Calculated properties

At the PBEsol level, NaLa2TaS6 in R3 shows a unit cell volume (hexagonal axes) of 721.8 Å³ and a number of atoms in the cell of 30.

At the LDA level, MoWFe2Ga4Ge4 in I-42m shows a conventional cell volume of 364.9 Å³ and a number of formula units Z of 2.